tetragonal Ti₂Na₂As₂O (I4/mmm) / r2SCANh / spin moment of Ti 0.56 μB